DFT results

Rh8Co in I4/mmm, at 6 GPa by PBEsol+DMFT → Sommerfeld constant 39.474 mJ/(mol K²)